Computed values

Crystal; Space group; Theory; Result
marcasite-type OsTe2; -; r²SCAN; fraction of bulk lattice thermal conductivity retained at a grain size of 50 nm at 300 K (r2SCAN) 36 %
CrVN2; No. 187; PBE; "density ρ 6.53 g/cm3; energy above the convex hull of competing phases 27 meV per atom; cohesion energy 5.83 eV per atom; density of states at the Fermi energy 0.65 per eV per atom"
Mg2ZnO3; No. 164; PBEsol; calculated lowest direct bandgap 3.128 eV
CsSeO2F; No. 11; HSE06; calculated direct band gap 4.91 eV